1. Ba3BN3 in P212121, temperature: 300: Boltzmann equation in r2SCAN mean width of the phonons, as a share of their frequency, at 300 K by the Boltzmann equation in r2SCAN 23.92 %
2. BeNH in P-3m1: Boltzmann equation in r2SCAN+rVV10 mean width of the phonons, as a share of their frequency, at 300 K by the Boltzmann equation in r2SCAN 89.05 %
3. La3Ga5O12 in Ia-3d: Boltzmann equation in r2SCAN mean width of the phonons, as a share of their frequency, at 300 K by the Boltzmann equation in r2SCAN 1.89 %